Formula  Space group  Method  Result
PdNi5  Cmmm  r2SCAN  cell volume 136.1 Å³; number of formula units Z 2; volume per atom 11.34 Å³
Mg2ZrSnO6  P4/mmm  SevenNet-l3i5 (machine-learned potential)  unit-cell volume (10 atoms) 135.7 Å³; volume per atom 13.57 Å³